First-principles data

formula & space group & theory & result \\
\hline
Tl2HgSnCl4 & C2/m & r²SCAN+rVV10 & V$_{zz}$ at the Tl nucleus 4.85 ×10²¹ V/m²; V$_{zz}$ at the Sn nucleus 3.89 ×10²¹ V/m²; asymmetry parameter of the electric field gradient at Sn 0.92 \\
orthorhombic La$_{2}$Ru$_{2}$Al & Cmce, #64 & DFT (r2SCAN) & V$_{zz}$ at the La nucleus -12.5 ×10²¹ V/m²; asymmetry parameter of the electric field gradient at La 0.39; absolute value of eQV_zz/h at the lanthanum nucleus 62.1 MHz; highest NQR transition frequency for La 13.1 MHz; V$_{zz}$ at the Ru nucleus -16.2 ×10²¹ V/m²; asymmetry parameter of the electric field gradient at Ru 0.55 \\
triclinic C$_{18}$H$_{13}$N$_{3}$O & P$\bar{1}$, #2 & r²SCAN+rVV10 & V$_{zz}$ at the O nucleus -14.2 ×10²¹ V/m²; asymmetry parameter of the electric field gradient at O 0.35; absolute value of eQV_zz/h at the oxygen nucleus 8.78 MHz; highest NQR transition frequency for O 2.57 MHz \\
trigonal Ba$_{4}$TiSn$_{3}$Si$_{12}$O$_{36}$ & P312, #149 & DFT (r2SCAN) & V$_{zz}$ at the Ti nucleus -0.022 ×10²¹ V/m²; asymmetry parameter of the electric field gradient at Ti 0.00; absolute value of eQV_zz/h at the titanium nucleus 0.131 MHz; highest NQR transition frequency for Ti 0.028 MHz \\
orthorhombic V$_{2}$Pd$_{6}$Cu & Fmmm, #69 & DFT (r2SCAN) & V$_{zz}$ at the V nucleus 1.37 ×10²¹ V/m²; asymmetry parameter of the electric field gradient at V 0.22; absolute value of eQV_zz/h at the vanadium nucleus 1.72 MHz; highest NQR transition frequency for V 0.367 MHz; V$_{zz}$ at the Cu nucleus -2.31 ×10²¹ V/m²; asymmetry parameter of the electric field gradient at Cu 0.25 \\
Ca3LaTl4 & R-3m & DFT (r2SCAN) & V$_{zz}$ at the La nucleus -2.05 ×10²¹ V/m²; asymmetry parameter of the electric field gradient at La 0.00; absolute value of eQV_zz/h at the lanthanum nucleus 10.2 MHz; highest NQR transition frequency for La 2.19 MHz \\
tetragonal NpFeCoP$_{2}$ & I$\bar{4}$m2, #119 & DFT (r2SCAN) & V$_{zz}$ at the P nucleus 1.68 ×10²¹ V/m²; asymmetry parameter of the electric field gradient at P 0.78 \\
trigonal RbNaSiF$_{6}$ & P312, #149 & DFT (r2SCAN) & V$_{zz}$ at the Rb nucleus -3.67 ×10²¹ V/m²; asymmetry parameter of the electric field gradient at Rb 0.00; absolute value of eQV_zz/h at the rubidium nucleus 11.9 MHz; highest NQR transition frequency for Rb 5.93 MHz; V$_{zz}$ at the Na nucleus 1.16 ×10²¹ V/m²; asymmetry parameter of the electric field gradient at Na 0.00 \\
monoclinic NaEuP$_{4}$O$_{12}$ & P2$_{1}$/c, #14 & DFT (r2SCAN) & V$_{zz}$ at the Na nucleus 0.69 ×10²¹ V/m²; asymmetry parameter of the electric field gradient at Na 0.69; absolute value of eQV_zz/h at the sodium nucleus 1.73 MHz; highest NQR transition frequency for Na 0.929 MHz \\
monoclinic calcium tungstate (CaWO$_{4}$) & P2/c, #13 & DFT (r2SCAN) & V$_{zz}$ at the Ca nucleus 2.28 ×10²¹ V/m²; asymmetry parameter of the electric field gradient at Ca 0.77; absolute value of eQV_zz/h at the calcium nucleus 2.25 MHz; highest NQR transition frequency for Ca 0.451 MHz; V$_{zz}$ at the W nucleus -25.4 ×10²¹ V/m²; asymmetry parameter of the electric field gradient at W 0.22 \\
monoclinic PdRh$_{2}$Te$_{4}$ & C2/m, #12 & DFT (r2SCAN) & V$_{zz}$ at the Pd nucleus -4.98 ×10²¹ V/m²; asymmetry parameter of the electric field gradient at Pd 0.26; absolute value of eQV_zz/h at the palladium nucleus 79.4 MHz; highest NQR transition frequency for Pd 23.5 MHz; V$_{zz}$ at the Rh nucleus 1.65 ×10²¹ V/m²; asymmetry parameter of the electric field gradient at Rh 0.35 \\
orthorhombic ordered ScIn$_{1.5}$Ga$_{1.5}$ & Pmmm, #47 & DFT (r2SCAN) & V$_{zz}$ at the Sc nucleus -0.27 ×10²¹ V/m²; asymmetry parameter of the electric field gradient at Sc 0.37; absolute value of eQV_zz/h at the scandium nucleus 1.45 MHz; highest NQR transition frequency for Sc 0.307 MHz \\
monoclinic Tl$_{2}$U$_{2}$HfSe$_{6}$ & C2/m, #12 & r²SCAN+rVV10 & V$_{zz}$ at the Tl nucleus -5.57 ×10²¹ V/m²; asymmetry parameter of the electric field gradient at Tl 0.12; V$_{zz}$ at the Hf nucleus -3.75 ×10²¹ V/m²; asymmetry parameter of the electric field gradient at Hf 0.29; absolute value of eQV_zz/h at the hafnium nucleus 306 MHz; highest NQR transition frequency for Hf 65.0 MHz \\
tetragonal Sr$_{2}$Ir$_{4}$GaGe$_{3}$ & P$\bar{4}$m2, #115 & DFT (r2SCAN) & V$_{zz}$ at the Sr nucleus 1.51 ×10²¹ V/m²; asymmetry parameter of the electric field gradient at Sr 0.05; absolute value of eQV_zz/h at the strontium nucleus 11.1 MHz; highest NQR transition frequency for Sr 1.86 MHz; V$_{zz}$ at the Ga nucleus -1.92 ×10²¹ V/m²; asymmetry parameter of the electric field gradient at Ga 0.00 \\
orthorhombic VMn$_{6}$Al$_{5}$ & Immm, #71 & DFT (r2SCAN) & V$_{zz}$ at the V nucleus 0.57 ×10²¹ V/m²; asymmetry parameter of the electric field gradient at V 0.09; absolute value of eQV_zz/h at the vanadium nucleus 0.716 MHz; highest NQR transition frequency for V 0.153 MHz \\
tetragonal Rh$_{2}$PdSi$_{2}$ & P4/mbm, #127 & DFT (r2SCAN) & V$_{zz}$ at the Rh nucleus 1.68 ×10²¹ V/m²; asymmetry parameter of the electric field gradient at Rh 0.08; V$_{zz}$ at the Pd nucleus -6.18 ×10²¹ V/m²; asymmetry parameter of the electric field gradient at Pd 0.00; absolute value of eQV_zz/h at the palladium nucleus 98.6 MHz; highest NQR transition frequency for Pd 29.6 MHz \\
orthorhombic Ni$_{5}$Zn$_{2}$B$_{2}$ & Cmce, #64 & DFT (r2SCAN) & V$_{zz}$ at the Zn nucleus -4.54 ×10²¹ V/m²; asymmetry parameter of the electric field gradient at Zn 0.59; absolute value of eQV_zz/h at the zinc nucleus 13.4 MHz; highest NQR transition frequency for Zn 3.79 MHz; V$_{zz}$ at the B nucleus 0.08 ×10²¹ V/m²; asymmetry parameter of the electric field gradient at B 0.67 \\
monoclinic Ni$_{2}$Pt$_{5}$Cu$_{2}$ & C2/m, #12 & DFT (r2SCAN) & V$_{zz}$ at the Ni nucleus -0.82 ×10²¹ V/m²; absolute value of eQV_zz/h at the nickel nucleus 3.20 MHz; highest NQR transition frequency for Ni 1.62 MHz; V$_{zz}$ at the Cu nucleus 1.09 ×10²¹ V/m²; asymmetry parameter of the electric field gradient at Cu 0.45 \\
tetragonal Li$_{2}$PbTa$_{2}$O$_{7}$ & I4/mmm, #139 & DFT (r2SCAN) & V$_{zz}$ at the Ta nucleus -7.47 ×10²¹ V/m²; asymmetry parameter of the electric field gradient at Ta 0.00; absolute value of eQV_zz/h at the tantalum nucleus 572 MHz; highest NQR transition frequency for Ta 123 MHz \\
Sr6Ca2Mn3Fe5O24 & P2 & r²SCAN+U & V$_{zz}$ at the Ca nucleus -1.06 ×10²¹ V/m²; asymmetry parameter of the electric field gradient at Ca 0.06; absolute value of eQV_zz/h at the calcium nucleus 1.04 MHz; highest NQR transition frequency for Ca 0.224 MHz \\
tetragonal Sr$_{2}$IrSn$_{8}$ & P4/mmm, #123 & DFT (r2SCAN) & V$_{zz}$ at the Sr nucleus 1.47 ×10²¹ V/m²; asymmetry parameter of the electric field gradient at Sr 0.00; absolute value of eQV_zz/h at the strontium nucleus 10.8 MHz; highest NQR transition frequency for Sr 1.80 MHz \\
monoclinic Fr$_{3}$LaF$_{6}$ & C2/m, #12 & DFT (r2SCAN) & V$_{zz}$ at the La nucleus -2.83 ×10²¹ V/m²; asymmetry parameter of the electric field gradient at La 0.95; absolute value of eQV_zz/h at the lanthanum nucleus 14.1 MHz; highest NQR transition frequency for La 2.72 MHz \\
ZrNb2B6 & P6/mmm & DFT (r2SCAN) & V$_{zz}$ at the Zr nucleus 3.23 ×10²¹ V/m²; asymmetry parameter of the electric field gradient at Zr 0.00; absolute value of eQV_zz/h at the zirconium nucleus 13.8 MHz; highest NQR transition frequency for Zr 4.13 MHz; V$_{zz}$ at the Nb nucleus 5.40 ×10²¹ V/m²; asymmetry parameter of the electric field gradient at Nb 0.00 \\
AgCsTe3Ti & #11 & r²SCAN+rVV10 & V$_{zz}$ at the Ti nucleus -2.67 ×10²¹ V/m²; asymmetry parameter of the electric field gradient at Ti 0.03; absolute value of eQV_zz/h at the titanium nucleus 16.0 MHz; highest NQR transition frequency for Ti 3.42 MHz \\
RbSn2(AsO4)3 & R-3c & DFT (r2SCAN) & V$_{zz}$ at the Rb nucleus -8.21 ×10²¹ V/m²; asymmetry parameter of the electric field gradient at Rb 0.00; absolute value of eQV_zz/h at the rubidium nucleus 26.5 MHz; highest NQR transition frequency for Rb 13.2 MHz; V$_{zz}$ at the Sn nucleus -1.35 ×10²¹ V/m²; asymmetry parameter of the electric field gradient at Sn 0.00 \\
monoclinic LaTa(PO$_{4}$)$_{2}$(SO$_{4}$) & Cc, #9 & DFT (r2SCAN) & V$_{zz}$ at the La nucleus 20.8 ×10²¹ V/m²; asymmetry parameter of the electric field gradient at La 0.47; absolute value of eQV_zz/h at the lanthanum nucleus 104 MHz; highest NQR transition frequency for La 21.7 MHz; V$_{zz}$ at the Ta nucleus -20.5 ×10²¹ V/m²; asymmetry parameter of the electric field gradient at Ta 0.44 \\
rhombohedral Y$_{3}$Ni$_{8}$Ga & R3m, #160 & DFT (r2SCAN) & V$_{zz}$ at the Ga nucleus -1.90 ×10²¹ V/m²; asymmetry parameter of the electric field gradient at Ga 0.00; absolute value of eQV_zz/h at the gallium nucleus 7.85 MHz; highest NQR transition frequency for Ga 3.93 MHz \\
orthorhombic Ti$_{5}$Sn$_{2}$As$_{2}$ & Cmce, #64 & DFT (r2SCAN) & V$_{zz}$ at the Sn nucleus 17.4 ×10²¹ V/m²; asymmetry parameter of the electric field gradient at Sn 0.77; V$_{zz}$ at the As nucleus -3.02 ×10²¹ V/m²; asymmetry parameter of the electric field gradient at As 0.97; absolute value of eQV_zz/h at the arsenic nucleus 22.7 MHz; highest NQR transition frequency for As 13.0 MHz \\
CsBC4N4 & I41/a & DFT (r2SCAN) & V$_{zz}$ at the Cs nucleus -1.91 ×10²¹ V/m²; asymmetry parameter of the electric field gradient at Cs 0.00; absolute value of eQV_zz/h at the cesium nucleus 0.158 MHz; highest NQR transition frequency for Cs 0.034 MHz; V$_{zz}$ at the B nucleus 0.014 ×10²¹ V/m²; asymmetry parameter of the electric field gradient at B 0.00 \\
monoclinic BaPt$_{4}$Ge & C2/m, #12 & DFT (r2SCAN) & V$_{zz}$ at the Ba nucleus -6.95 ×10²¹ V/m²; asymmetry parameter of the electric field gradient at Ba 0.57; absolute value of eQV_zz/h at the barium nucleus 39.7 MHz; highest NQR transition frequency for Ba 20.9 MHz; V$_{zz}$ at the Ge nucleus -8.04 ×10²¹ V/m²; asymmetry parameter of the electric field gradient at Ge 0.87 \\
monoclinic C$_{6}$H$_{8}$Cl$_{2}$N$_{2}$Pd & P2/c, #13 & r²SCAN+rVV10 & V$_{zz}$ at the N nucleus -3.86 ×10²¹ V/m²; asymmetry parameter of the electric field gradient at N 0.77; absolute value of eQV_zz/h at the nitrogen nucleus 1.91 MHz; highest NQR transition frequency for N 1.80 MHz; V$_{zz}$ at the Cl nucleus 15.9 ×10²¹ V/m²; asymmetry parameter of the electric field gradient at Cl 0.25 \\
orthorhombic Rh$_{7}$Sn$_{3}$B$_{2}$ & Cmmm, #65 & DFT (r2SCAN) & V$_{zz}$ at the B nucleus 0.09 ×10²¹ V/m²; asymmetry parameter of the electric field gradient at B 0.46; absolute value of eQV_zz/h at the boron nucleus 0.087 MHz; highest NQR transition frequency for B 0.045 MHz \\